Calculated properties

Calculations on InGe3N3 (P2_1/c) with DFT-r2SCAN yield a conventional cell volume (28 atoms) of 465.6 Å³ and a volume per atom of 16.63 Å³. With DFT-PBEsol, we obtain for W7Nb (Pm-3) a conventional cell volume (Z = 1) of 129.4 Å³. With DFT-r2SCAN, we obtain for RuAl5 (P2/m) a cell volume of 89.23 Å³, a number of formula units Z of 1 and a volume per atom of 14.87 Å³. With SevenNet-0 (machine-learned potential), we obtain for Na2OsRuF12 (C2) a unit cell volume (Z = 2) of 501.2 Å³.